{"formula": "Cd4Sr", "sg": "I4/mmm, No. 139", "xc": "DFT-HSE06", "unit cell volume (Z = 2) [Å³]": 275.4, "volume per atom [Å³]": 27.54}
{"formula": "VRu3", "sg": "Pm-3m", "xc": "WC", "unit cell volume [Å³]": 53.38, "number of formula units Z": 1}